First-principles data

| Crystal | Space group | System | Functional | Remark | Result |
|---|---|---|---|---|---|
| tetragonal Fe1 O4 Rb3 | I4/mmm, No. 139 | in the K$_{3}$FeO$_{4}$ lattice | DFT-PBEsol | doubtful: two programs disagree under PBEsol | maximum site-projected spin moment 1.054 Bohr magnetons |
| orthorhombic Cd1 S2 Zn1 | Pna2$_{1}$, No. 33 | S antisite on the Zn site | r2SCAN with HSE06 band edges | - | (+1/+2) double donor level above the valence band 0.34 eV; (+1/+2) double donor level below the conduction band 2.34 eV; (0/+1) donor level above the valence band 0.76 eV; (0/+1) donor level below the conduction band 1.92 eV; (−1/0) acceptor level above the valence band 1.91 eV; (−1/0) acceptor level below the conduction band 0.78 eV |
| Ag2Ga2Te3Se | C2 | (110) surface, ending in Te over Ga, Te and Ga, from the bulk band edges | r2SCAN+rVV10 | - | surface ionisation energy 5.20 eV |
| orthorhombic Gd1 Nd1 O3 | Pna2$_{1}$, No. 33 | - | DFT-r2SCAN | - | ΔE$_{f}$ -3.62 eV per atom |
| ZnGa3Al2As6 | P-4m2 | - | DFT-r2SCAN | - | calculated electronic band gap 0.00 eV |
| orthorhombic C2 Ni1 Y1 | Amm2, No. 38 | - | DFT-r2SCAN | - | plasma frequency along the a axis 4.6 eV; plasma energy ħω_p in the b direction 2.5 eV; Drude plasma energy ħω_p in the c direction 1.9 eV |
| rhombohedral Be1 Ce2 Rh3 | R-3m, No. 166 | - | DFT-r2SCAN | - | ⟨q$_{Bader}$⟩(Ce) 1.22 e; ⟨q$_{Bader}$⟩(Rh) -1.25 e; ⟨q$_{Bader}$⟩(Be) 1.30 e |
| monoclinic C$_{9}$H$_{17}$NO$_{3}$ | P2$_{1}$, No. 4 | - | r2SCAN+SOC | - | spin splitting of the valence band 0.00 meV; conduction band spin-splitting energy 1 meV |
| monoclinic F1 Mn4 O7 | C2, No. 5 | - | r2SCAN+U | - | μ_0M_s 1.32 T; spin polarization at the Fermi level 100 % |
| monoclinic Bi1 S6 Sb1 Sc2 | Cm, No. 8 | - | DD-RSH-CAM | - | calculated minimum direct band gap 1.966 eV |
| monoclinic Au1 Fr1 S3 Si1 | C2/m, No. 12 | - | r2SCAN+rVV10 | - | √⟨u_a²⟩ of Si at 298 K 0.146 Å; rms displacement of Si along the b axis at 298 K 0.137 Å; root-mean-square displacement of silicon along the c axis at 298 K 0.131 Å; √⟨u_a²⟩ of S at 298 K 0.163 Å; rms displacement of S along the b axis at 298 K 0.149 Å; root-mean-square displacement of sulfur along the c axis at 298 K 0.146 Å |
| orthorhombic Ag1 La1 Ni1 | Cmcm, No. 63 | - | DFT-r2SCAN | - | RMS Fermi speed 0.42 ×10⁶ m/s; Allen–Dynes logarithmically averaged phonon energy 10 meV; α²F(ω)/ω-weighted RMS phonon energy 12 meV; product λ⟨ω²⟩ of electron-phonon coupling strength and mean-square phonon energy 77 meV²; phonon energy ħω where cumulative λ(ω) reaches λ/2 11 meV; maximum phonon energy 23 meV |
| Nb5Ir | Cmmm | at 4 GPa | MGGAC | - | calculated electronic band gap 0.00 eV |
| Ca2Rh3Ni | R-3m | -1% uniaxial strain along [1-100] | PET-OMat-S (machine-learned potential) | - | strain energy per atom 0.845 meV/atom; uniaxial tensile stress (negative in compression) -1.563 GPa |
| Ge1 Mn1 Rh1 Ti1 | - | (110)-cut slab, thickness ~13 Å, Pb replacing the outermost Ge atoms | GAM | - | net magnetization 0.26 μB per atom |
| MnGeO4 | Cmmm | (100) surface, ending in O over MnGeO2 | r2SCAN+U | - | occupied surface-state level above the bulk VBM 0.21 eV; energy of the lowest unoccupied surface state below the CBM 0.52 eV; tensile surface stress τ averaged over in-plane directions 0.7 N/m |
| triclinic Bi2 Cs1 K1 O5 | P1, No. 1 | - | DFT (LDA) | doubtful: it includes the strain energy of another functional's geometry | ΔE$_{mix}$ vs. P1 Cs$_{2}$Bi$_{2}$O$_{5}$ and P1 K$_{2}$Bi$_{2}$O$_{5}$ 19.62 meV/atom |
| trigonal As1 Be1 Ca1 H1 | P3m1, No. 156 | in the CaBePH lattice | DFT-PBEsol | - | electron effective mass 0.65 mₑ |
| tetragonal C1 N2 Ti6 | P4$_{2}$/mnm, No. 136 | - | DFT-r2SCAN | - | unscreened plasma energy ħω_pl 3.4 eV; RMS Fermi speed 0.33 ×10⁶ m/s; density of states at the Fermi level for both spins 0.49 per eV per atom; electron-phonon coupling strength 0.32; transport EPC parameter 0.34; phonon energy at 50% of the integrated transport EPC strength λ$_{tr}$ 31 meV |
| trigonal Fe2 Mn1 | P-3m1, No. 164 | - | DFT (LDA) | - | ΔE$_{f}$ 0.06 eV per atom |
| monoclinic Cl7 Cs1 K2 Sr2 | C2/m, No. 12 | - | r2SCAN+rVV10 | - | conduction-band density-of-states effective mass 0.47 mₑ; N$_{c}$ at 300 K 8.2e+18 cm^-3; energy of the next conduction band above the lowest one 0.63 eV; effective mass (holes) 9.0 mₑ; hole DOS mass m$_{dh}$ 5.8 mₑ; effective valence band density of states (300 K) 3.5e+20 cm^-3 |
| hexagonal Ce2 Zn17 | P6$_{3}$/mmc, No. 194 | - | DFT-r2SCAN | - | avg. Bader vol. (Ce) 21.3 Å^3; avg. Bader vol. (Zn) 15.3 Å^3 |
| As2Se3 | Pnma | (201) surface, ending in Se over As3Se3, from the bulk band edges | DFT-HSE06 | - | surface ionisation energy 5.56 eV |
| tetragonal Pt9 Sb1 Zn2 | P4/mmm, No. 123 | - | DFT-r2SCAN | - | G-modulus 73.1 GPa; Young's modulus E 198 GPa; Poisson's ratio 0.35; mass density 18.1 g cm⁻³; incompressibility K 227 GPa; universal anisotropy factor A$_{U}$ 0.17 |
| orthorhombic Ga1 Hf1 | Pbcm, No. 57 | - | DFT-r2SCAN | - | G-modulus 83.5 GPa; Young's modulus E 206 GPa; Poisson's ratio 0.23; mass density 11.3 g cm⁻³; incompressibility K 128 GPa; universal anisotropy factor A$_{U}$ 0.04 |
| monoclinic In1 Sb1 Se1 Te2 | C2/m, No. 12 | +1% axial strain in the [010] direction | rVV10 | - | maximum first-shell bond length around selenium 3.279 Å; mean lateral strain ε$_{lat}$ -0.375 % |
| orthorhombic niobium oxide trifluoride (NbOF$_{3}$) | Cmcm, No. 63 | O-site Cl | r2SCAN+rVV10 with HSE06 band edges | further charges may be stable | N$_{unpaired}$ (q = +1) 0.00; N$_{unpaired}$ (q = 0) 1 |
| Sr3In5 | Cmcm | - | HSE06+SOC | - | intrinsic Seebeck coefficient at 300 K with DOS scattering 1 uV/K; intrinsic Seebeck coefficient at 600 K with DOS scattering 5 uV/K; intrinsic Seebeck coefficient at 900 K with DOS scattering 10 uV/K |
| orthorhombic Hf2 Mn1 Zr1 | Cmcm, No. 63 | - | DFT-r2SCAN | - | electric field gradient V$_{zz}$ at Hf 4.34 ×10²¹ V/m²; EFG asymmetry parameter η at the Hf site 0.33; absolute value of eQV_zz/h at the hafnium nucleus 353 MHz; Hf NQR frequency ν$_{NQR}$ (highest line) 74.9 MHz; electric field gradient V$_{zz}$ at Zr -3.35 ×10²¹ V/m²; EFG asymmetry parameter η at the Zr site 0.79 |
| BaSn2O3 | Pnna | - | DFT-r2SCAN | - | avg. Bader vol. (Ba) 26.1 Å^3; avg. Bader vol. (Sn) 25.4 Å^3; avg. Bader vol. (O) 16.3 Å^3 |
| ZrO$_{2}$-TiO$_{2}$-Al$_{2}$O$_{3}$-HfO$_{2}$ glass (molar ratio 74.3:14.7:4.7:6.3) | - | - | r2SCAN+rVV10 | a learned potential made the glass; this method failed its lab check; its conductivities tend to be low | thermal conductivity (Allen-Feldman, 600 K) 1.23 W/(m K) |
| SrCa2Te3 | P-3m1 | holes | HSE06+SOC | - | thermopower S with 1e+18 carriers/cm³ at 600 K 539 uV/K; thermopower S with 1e+19 carriers/cm³ at 600 K 343 uV/K; thermopower S with 1e+20 carriers/cm³ at 600 K 161 uV/K |